Calculated properties

compound	symmetry	case	functional	remark	result	measured
Mo8W3Nb(010) surface	Cmmm	9.4 Å thick film	r2SCAN	-	surface energy per unit area 3.6 J m⁻²	-
Y2PmK3Se6	C2/m	-	r²SCAN+rVV10	-	ΔHf -2.1 eV per atom	-
NaCl-type BaTe	-	La_Ba center, growth conditions most conducive to defect formation	r²SCAN+rVV10 with HSE06 band edges	-	defect formation energy E^f for a mid-gap Fermi level -0.73 eV	-
NiMo2P3	C2/m	-	r2SCAN	-	σ_abs/V for a small spherical nanoparticle in water at λ = 400–700 nm 12 μm²/μm³; σ_abs/V for a small spherical nanoparticle in water at λ = 700–1350 nm 4.5 μm²/μm³	-
Zn3Hg3Cd2Se8	P3m1	-	optPBE-vdW	-	volume 28 Å³/atom	-
SrBPO5	P3121	-	r2SCAN	-	convex hull distance ΔE_hull 0.0 meV/atom; atomization energy per atom 6.10 eV per atom; calculated density 3.75 g/cm3	density = 3.77 g/cm³ (trigonal, experimental density)
Sc4GeSe3	Cmmm	-	r2SCAN	-	maximum ρλ over the transport axes 17.5 ×10⁻¹⁶ Ω m²	-
ZnPbSe2	C2/m	-	PET-MAD-S 1.6 (machine-learned potential)	-	modulus of rigidity (Hill average) 20.91 GPa; VRH-averaged elastic modulus E 54.10 GPa; polycrystalline Poisson's ratio ν (Hill average) 0.294; longitudinal sound velocity vl (polycrystalline) 3.127 km/s; isotropic aggregate VS 1.690 km/s; Debye temperature from elastic constants 193.6 K	-
Th6Mn23-type Lu6Fe23	Fm-3m	-	r2SCAN	-	ΔHf -0.1 eV per atom	-
NbZr3Hf3N8	R-3m	-	r2SCAN	-	number of electrons in occupied 5d states per Hf atom 2.2; occupied Hf 5d band center relative to the Fermi level -4.73 eV; number of electrons in occupied 4d states per Zr atom 2.4; occupied Zr 4d band center relative to the Fermi level -4.22 eV; number of electrons in occupied 4d states per Nb atom 3.1; occupied Nb 4d band center relative to the Fermi level -4.83 eV	-
Si4B6O17	C2	-	r²SCAN+rVV10	-	ΔHf -2.7 eV per atom	-
Ti3NiPd2	Cmmm	-	r2SCAN	-	maximum ρλ over the transport axes 10.0 ×10⁻¹⁶ Ω m²	-
TlDyTe2	R-3m	holes	HSE06	-	Seebeck coefficient S at T = 900 K and doping concentration 1e+18 cm⁻³ 419 uV/K; Seebeck coefficient S at T = 900 K and doping concentration 1e+19 cm⁻³ 247 uV/K; Seebeck coefficient S at T = 900 K and doping concentration 1e+20 cm⁻³ 97 uV/K	-
Al4YSr	F-43m	under biaxial strain of -1% in the (110) plane	r2SCAN	-	lowest zone-center optical phonon frequency (negative if imaginary) 141.5 cm^-1	-
AlZnSbSe	R3m	-	PET-OMat-S (machine-learned potential)	-	volume 27 Å³/atom	-
AlPt3	Pm-3m	treated as non-magnetic	r2SCAN	-	volume 15 Å³/atom	-
Zn4ScLa	P6/mmm	-	Meep, on r²SCAN	-	image contrast of the mask's dense lines 92.0 %; two-pitch best-focus delta of the mask 14.6 nm	-
AuNaRb3ICl2	Pm	-	MACE-MPA-0+D3(BJ) (machine-learned potential)	-	lowest zone-center optical phonon frequency (negative if imaginary) 29.52 cm^-1	-
FeLiGeO4	Imma	-	r²SCAN+U	-	shear modulus of elasticity 81.2 GPa; Young's modulus 204 GPa; Poisson's ratio 0.26; calculated density 4.65 g/cm3; bulk modulus (K) 141 GPa; Ranganathan–Ostoja-Starzewski anisotropy index 0.54	-
SnAu7Cu5	Imm2	-	HSE06	-	computed energy gap 0.0 eV	-
BaTi4O9	Pmmn	K on Ba's site	DD-RSH-CAM	-	triple donor level (3+/2+) above Ev 0.34 eV; triple donor level (3+/2+) below Ec 5.34 eV	-
Cd3Mg2S3Te2	R3m	+0.8% axial strain in the [11-20] direction	PET-OMat-S+D3(BJ) (machine-learned potential)	without LO-TO splitting	ω_max(Γ) 370 cm^-1	-
C6H8N10S2Zn	P-1	-	r²SCAN+rVV10	-	shear modulus of elasticity 3.7 GPa; Young's modulus 10.3 GPa; Poisson's ratio 0.38; calculated density 1.88 g/cm3; bulk modulus (K) 13.9 GPa; Ranganathan–Ostoja-Starzewski anisotropy index 5.9	-
In4PtIrSr2	Amm2	-	r2SCAN	-	mean Sr Bader volume 19.4 Å^3; mean Ir Bader volume 27.9 Å^3; mean Pt Bader volume 28.0 Å^3; mean In Bader volume 25.2 Å^3	-
tetragonal Mo5Si3(111) surface	-	-	r2SCAN	-	surface energy per unit area 2.6 J m⁻²	-
In3BiS4	Cc	-	r²SCAN+rVV10 shifted to the HSE06 gap	-	computed absorption onset energy minus bandgap 0.15 eV; photon energy hν at the 10 per micron onset of direct absorption 2.11 eV; direct optical absorption coefficient α at λ = 589 nm 9.9 per μm; maximum theoretical PV efficiency for a 0.5-micrometer-thick absorber (direct absorption only) 28.2 %	-
I4/m Ti5Se4(100) on Pna21 MgSiN2(010)	-	-	r²SCAN+rVV10	this method failed a lab check: work of separation	ideal work of separation 0.66 J m⁻²	-
MgCN2	I-4m2	-	PBEsol	without LO-TO splitting	ω_max(Γ) 2135 cm^-1	-
TaN	I41md	-	HISS+SOC	-	computed energy gap 0.9 eV	TaN (ε, hexagonal, P-62m): band gap = 0 eV (a metal, no gap)
C10H22O2	P21/c	-	r²SCAN+rVV10	-	dE_g/dP 133 meV/GPa; computed bandgap volume deformation potential αV -1.76 eV; computed change in the smallest direct energy gap per unit volumetric strain -2.58 eV; bulk modulus (K) 13.3 GPa	-
AcY2Na3S6	C2/m	-	r2SCAN	-	mean Na Bader volume 9.7 Å^3; mean Y Bader volume 14.6 Å^3; mean Ac Bader volume 24.1 Å^3; mean S Bader volume 34.9 Å^3	-
MnCa4O5	C2/m	-	HSE06	-	computed smallest valence-to-conduction band separation at the same k-point 4.38 eV	-